Calculations on IrBrCl2 [C2/m] with r2SCAN+rVV10 yield an electric field gradient (EFG) V_zz at bromine nuclei of -48.5 ×10²¹ V/m², an asymmetry parameter η of the Br EFG tensor of 0.32, a magnitude of e²qQ/h at the Br site of 362 MHz, a highest nuclear quadrupole resonance frequency of bromine of 184 MHz, an electric field gradient (EFG) V_zz at chlorine nuclei of -21.6 ×10²¹ V/m² and an asymmetry parameter η of the Cl EFG tensor of 0.43.

Calculations on the calcium aluminum arsenide CaAlAs [Pnma] with r2SCAN meta-GGA yield an electric field gradient (EFG) V_zz at calcium nuclei of 1.21 ×10²¹ V/m², an asymmetry parameter η of the Ca EFG tensor of 0.09, a magnitude of e²qQ/h at the Ca site of 1.20 MHz, a highest nuclear quadrupole resonance frequency of calcium of 0.256 MHz, an electric field gradient (EFG) V_zz at aluminum nuclei of 2.80 ×10²¹ V/m² and an asymmetry parameter η of the Al EFG tensor of 0.52.

Calculations on the Sr-Fe-Rh compound SrFe2Rh3 [P6/mmm] with r2SCAN meta-GGA yield an electric field gradient (EFG) V_zz at strontium nuclei of 3.97 ×10²¹ V/m², an asymmetry parameter η of the Sr EFG tensor of 0.00, a magnitude of e²qQ/h at the Sr site of 29.3 MHz, a highest nuclear quadrupole resonance frequency of strontium of 4.88 MHz, an electric field gradient (EFG) V_zz at iron nuclei of -5.06 ×10²¹ V/m² and an asymmetry parameter η of the Fe EFG tensor of 0.00.

Calculations on TiPt7Si2 [I4/mmm] with r2SCAN meta-GGA yield an electric field gradient (EFG) V_zz at titanium nuclei of -0.37 ×10²¹ V/m², an asymmetry parameter η of the Ti EFG tensor of 0.00, a magnitude of e²qQ/h at the Ti site of 2.24 MHz, a highest nuclear quadrupole resonance frequency of titanium of 0.480 MHz and an asymmetry parameter η of the Si EFG tensor of 0.00.

Calculations on the Ba-Sr-Ga compound BaSr2Ga [P4/mmm] with r2SCAN meta-GGA yield an electric field gradient (EFG) V_zz at barium nuclei of -7.47 ×10²¹ V/m², an asymmetry parameter η of the Ba EFG tensor of 0.00, a magnitude of e²qQ/h at the Ba site of 42.6 MHz and a highest nuclear quadrupole resonance frequency of barium of 21.3 MHz.

Calculations on Cu3AsSe2S2 [Fmm2] with r2SCAN meta-GGA yield an electric field gradient (EFG) V_zz at arsenic nuclei of -2.64 ×10²¹ V/m², an asymmetry parameter η of the As EFG tensor of 0.41, a magnitude of e²qQ/h at the As site of 19.9 MHz, a highest nuclear quadrupole resonance frequency of arsenic of 10.2 MHz, an electric field gradient (EFG) V_zz at selenium nuclei of 43.0 ×10²¹ V/m² and an asymmetry parameter η of the Se EFG tensor of 0.15.

Calculations on the La-Ta-Pt-Sn compound LaTaPt2Sn2 [Pmn21] with r2SCAN meta-GGA yield an electric field gradient (EFG) V_zz at lanthanum nuclei of -6.13 ×10²¹ V/m², an asymmetry parameter η of the La EFG tensor of 0.09, a magnitude of e²qQ/h at the La site of 30.5 MHz, a highest nuclear quadrupole resonance frequency of lanthanum of 6.53 MHz, an electric field gradient (EFG) V_zz at tantalum nuclei of 5.22 ×10²¹ V/m² and an asymmetry parameter η of the Ta EFG tensor of 0.06.

With r2SCAN meta-GGA, we obtain for the Zn-Ga compound Zn5Ga [Amm2] an electric field gradient (EFG) V_zz at gallium nuclei of 6.96 ×10²¹ V/m², an asymmetry parameter η of the Ga EFG tensor of 0.45, a magnitude of e²qQ/h at the Ga site of 28.8 MHz and a highest nuclear quadrupole resonance frequency of gallium of 14.9 MHz.

Calculations on GeAsTe [Pnna] with r2SCAN+rVV10 yield an electric field gradient (EFG) V_zz at arsenic nuclei of -14.0 ×10²¹ V/m², an asymmetry parameter η of the As EFG tensor of 0.45, a magnitude of e²qQ/h at the As site of 105 MHz, a highest nuclear quadrupole resonance frequency of arsenic of 54.3 MHz, an electric field gradient (EFG) V_zz at tellurium nuclei of -56.8 ×10²¹ V/m² and an asymmetry parameter η of the Te EFG tensor of 0.28.

With r2SCAN+rVV10, we obtain for NaPaSe2 [R-3m] an electric field gradient (EFG) V_zz at sodium nuclei of -0.15 ×10²¹ V/m², an asymmetry parameter η of the Na EFG tensor of 0.11, a magnitude of e²qQ/h at the Na site of 0.366 MHz, a highest nuclear quadrupole resonance frequency of sodium of 0.183 MHz, an electric field gradient (EFG) V_zz at selenium nuclei of 0.94 ×10²¹ V/m² and an asymmetry parameter η of the Se EFG tensor of 0.67.

With r2SCAN meta-GGA, we obtain for the Mn-Co-Ga compound MnCoGa2 [I4/mmm] an electric field gradient (EFG) V_zz at manganese nuclei of 5.15 ×10²¹ V/m², an asymmetry parameter η of the Mn EFG tensor of 0.00, a magnitude of e²qQ/h at the Mn site of 41.1 MHz, a highest nuclear quadrupole resonance frequency of manganese of 12.3 MHz, an electric field gradient (EFG) V_zz at cobalt nuclei of 7.68 ×10²¹ V/m² and an asymmetry parameter η of the Co EFG tensor of 0.00.

With r2SCAN meta-GGA, we obtain for MgIr3Al2 [Cmmm] an electric field gradient (EFG) V_zz at magnesium nuclei of 0.50 ×10²¹ V/m², an asymmetry parameter η of the Mg EFG tensor of 0.14, a magnitude of e²qQ/h at the Mg site of 2.39 MHz, a highest nuclear quadrupole resonance frequency of magnesium of 0.714 MHz, an electric field gradient (EFG) V_zz at aluminum nuclei of -0.46 ×10²¹ V/m² and an asymmetry parameter η of the Al EFG tensor of 0.29.

With r2SCAN meta-GGA, we obtain for the Ti-V-Ga compound Ti3V2Ga6 [Pmmn] an electric field gradient (EFG) V_zz at vanadium nuclei of 4.69 ×10²¹ V/m², an asymmetry parameter η of the V EFG tensor of 0.71, a magnitude of e²qQ/h at the V site of 5.90 MHz and a highest nuclear quadrupole resonance frequency of vanadium of 1.20 MHz.

Calculations on Zn2OS [I-42d] with r2SCAN meta-GGA yield an electric field gradient (EFG) V_zz at zinc nuclei of -2.71 ×10²¹ V/m², an asymmetry parameter η of the Zn EFG tensor of 0.41, a magnitude of e²qQ/h at the Zn site of 8.00 MHz, a highest nuclear quadrupole resonance frequency of zinc of 2.33 MHz, an electric field gradient (EFG) V_zz at oxygen nuclei of 2.16 ×10²¹ V/m² and an asymmetry parameter η of the O EFG tensor of 0.00.

Calculations on the potassium silver hydride KAgH2 [I-42d] with r2SCAN meta-GGA yield an electric field gradient (EFG) V_zz at hydrogen nuclei of 0.62 ×10²¹ V/m², an asymmetry parameter η of the H EFG tensor of 0.34, a magnitude of e²qQ/h at the H site of 0.043 MHz and a highest nuclear quadrupole resonance frequency of hydrogen of 0.036 MHz.

With r2SCAN+U, we obtain for Bi2CuO7S [C2/c] an electric field gradient (EFG) V_zz at copper nuclei of -17.1 ×10²¹ V/m², an asymmetry parameter η of the Cu EFG tensor of 0.22, a magnitude of e²qQ/h at the Cu site of 90.9 MHz, a highest nuclear quadrupole resonance frequency of copper of 45.8 MHz, an electric field gradient (EFG) V_zz at sulfur nuclei of -0.97 ×10²¹ V/m² and an asymmetry parameter η of the S EFG tensor of 0.93.

With r2SCAN meta-GGA, we obtain for the La-Ag-Au compound La4AgAu3 [Pmm2] an electric field gradient (EFG) V_zz at silver nuclei of 7.50 ×10²¹ V/m² and an asymmetry parameter η of the Ag EFG tensor of 0.16.

With r2SCAN meta-GGA, we obtain for the hafnium titanium silicide HfTiSi2 [Pmc21] an electric field gradient (EFG) V_zz at hafnium nuclei of -3.68 ×10²¹ V/m², an asymmetry parameter η of the Hf EFG tensor of 0.96, a magnitude of e²qQ/h at the Hf site of 300 MHz, a highest nuclear quadrupole resonance frequency of hafnium of 57.9 MHz, an electric field gradient (EFG) V_zz at titanium nuclei of -0.77 ×10²¹ V/m² and an asymmetry parameter η of the Ti EFG tensor of 0.15.

With r2SCAN+rVV10, we obtain for the barium iron uranium selenide Ba3FeUSe6 [R-3c] an electric field gradient (EFG) V_zz at barium nuclei of 4.50 ×10²¹ V/m², an asymmetry parameter η of the Ba EFG tensor of 0.61, a magnitude of e²qQ/h at the Ba site of 25.7 MHz, a highest nuclear quadrupole resonance frequency of barium of 13.6 MHz, an electric field gradient (EFG) V_zz at iron nuclei of -13.2 ×10²¹ V/m² and an asymmetry parameter η of the Fe EFG tensor of 0.13.

With r2SCAN+U, we obtain for cubic perovskite UKO3 an electric field gradient (EFG) V_zz at potassium nuclei of 0.00 ×10²¹ V/m², an electric field gradient (EFG) V_zz at uranium nuclei of 0.00 ×10²¹ V/m², an electric field gradient (EFG) V_zz at oxygen nuclei of 1.38 ×10²¹ V/m², an asymmetry parameter η of the O EFG tensor of 0.00, a magnitude of e²qQ/h at the O site of 0.855 MHz and a highest nuclear quadrupole resonance frequency of oxygen of 0.257 MHz.

With r2SCAN meta-GGA, we obtain for K3InAs2O8 [C2/m] an electric field gradient (EFG) V_zz at indium nuclei of 3.26 ×10²¹ V/m², an asymmetry parameter η of the In EFG tensor of 0.48, a magnitude of e²qQ/h at the In site of 60.8 MHz, a highest nuclear quadrupole resonance frequency of indium of 9.94 MHz, an electric field gradient (EFG) V_zz at arsenic nuclei of -4.38 ×10²¹ V/m² and an asymmetry parameter η of the As EFG tensor of 0.55.

With r2SCAN+rVV10, we obtain for NpCl4F [I4/m] an electric field gradient (EFG) V_zz at chlorine nuclei of 6.82 ×10²¹ V/m², an asymmetry parameter η of the Cl EFG tensor of 0.36, a magnitude of e²qQ/h at the Cl site of 13.5 MHz, a highest nuclear quadrupole resonance frequency of chlorine of 6.88 MHz, an electric field gradient (EFG) V_zz at fluorine nuclei of 6.61 ×10²¹ V/m² and an asymmetry parameter η of the F EFG tensor of 0.36.

With r2SCAN meta-GGA, we obtain for the Mg-Ni-In compound Mg3Ni2In [Fd-3m] an electric field gradient (EFG) V_zz at magnesium nuclei of -1.53 ×10²¹ V/m², an asymmetry parameter η of the Mg EFG tensor of 0.33, a magnitude of e²qQ/h at the Mg site of 7.34 MHz, a highest nuclear quadrupole resonance frequency of magnesium of 2.16 MHz, an electric field gradient (EFG) V_zz at nickel nuclei of -1.84 ×10²¹ V/m² and an asymmetry parameter η of the Ni EFG tensor of 0.00.

Calculations on the Mn-Co-Zn-Ga compound MnCoZnGa [I-42m] with r2SCAN meta-GGA yield an electric field gradient (EFG) V_zz at zinc nuclei of -0.64 ×10²¹ V/m², an asymmetry parameter η of the Zn EFG tensor of 0.52, a magnitude of e²qQ/h at the Zn site of 1.88 MHz, a highest nuclear quadrupole resonance frequency of zinc of 0.538 MHz, an electric field gradient (EFG) V_zz at gallium nuclei of 0.80 ×10²¹ V/m² and an asymmetry parameter η of the Ga EFG tensor of 0.59.